Computed values

## rhombohedral CaAgAl4Ge2 [#166]
PET-OMat-S (machine-learned potential) results
unit cell volume (hexagonal axes): 499.2 Å³
number of formula units Z: 3

## Cs2AgBiCl6 double perovskite [Fm-3m]
LAK results
unit cell volume: 1292 Å³
number of formula units Z: 4